Rh2CoSn (I4/mmm)
functional: PET-OMat-S (machine-learned potential)
cell volume V: 119.1 Å³
number of formula units Z: 2

Ni-Cu-In compound Ni₂CuIn (I4/mmm)
functional: GGA-PBEsol
volume of the conventional unit cell (Z = 2): 102.2 Å³
volume per atom: 12.77 Å³

Cs3Ti5O11 (P21/m)
functional: r²SCAN
conventional cell volume (38 atoms): 573.0 Å³
volume per atom: 15.08 Å³

barium magnesium oxide (BaMg₃O₄) (Cmmm)
functional: rev-vdW-DF2
unit cell volume (Z = 2): 199.2 Å³

Pb₂CGe (R3m)
functional: WC
unit cell volume (hexagonal axes): 307.0 Å³
number of atoms in the cell: 12

TaCoNi2 (Amm2)
functional: EAM (force field)
cell volume V (16 atoms): 192.0 Å³

MgIn2SnAs4 (Fmm2)
functional: GGA-PBEsol
unit-cell volume: 892.3 Å³
number of formula units Z: 4

titanium tantalum magnesium carbide (Ti₃TaMg₂C₂) (P3m1)
functional: PET-MAD-S 1.6 (machine-learned potential)
unit cell volume: 121.4 Å³
number of atoms in the cell: 8

type-I clathrate Ba₄Au₃Ge₂₀
functional: r²SCAN
unit cell volume (Z = 2): 1273 Å³
volume per atom: 23.58 Å³

Nb-Mo-Co-Pt compound NbMoCo₅Pt (P1)
functional: PET-OMat-S (machine-learned potential)
unit cell volume (Z = 3): 300.0 Å³
volume per atom: 12.50 Å³

tin platinum selenide (SnPt₂Se₆) (P3̄1m)
functional: rev-vdW-DF2
unit cell volume: 215.5 Å³
number of formula units Z: 1

Fe3Co3Ni2 (Fmmm)
functional: N12
cell volume V (32 atoms): 343.0 Å³